| Formula | Symmetry | Method | CIE 1976 lightness | Redness (a*) | Yellowness (b*) | Colour coordinate C* (CIELAB) |
|---|---|---|---|---|---|---|
| Al3Sn2Y3 | Cmcm, #63 | DFT (r2SCAN) | 76 | 2 | -1 | 2 |
| Ni5Si2Y | Immm, #71 | DFT (r2SCAN) | 80 | 3 | 6 | 6 |
| AlGa2Pd8 | C2/m, #12 | DFT (r2SCAN) | 80 | 0.00 | 4 | 4 |
| Ga2Mg2Rh3 | C2/m, #12 | DFT (r2SCAN) | 79 | -3 | 6 | 7 |
| AlMo4V5 | P4/mmm, #123 | DFT (r2SCAN) | 81 | -1 | 3 | 3 |
| AgBaCd2 | Cmcm, #63 | DFT (r2SCAN) | 80 | 1 | -3 | 4 |
| Ag2Au4Cu3 | C2/m, #12 | DFT (r2SCAN) | 85 | 4 | 13 | 14 |
| YIr4Sn6 | I-42m | DFT (r2SCAN) | 72 | -2 | -5 | 5 |
| CIn4N3Ti8 | P-3m1, #164 | DFT (r2SCAN) | 78 | -1 | 4 | 4 |
| GaOTi3 | Cmcm, #63 | DFT (r2SCAN) | 77 | -1 | 3 | 3 |
| MgRu4Ta3 | Pmmm, #47 | DFT (r2SCAN) | 78 | 2 | -3 | 3 |
| AgGa2Zn | C2/c, #15 | DFT (r2SCAN) | 91 | 0.00 | 1 | 1 |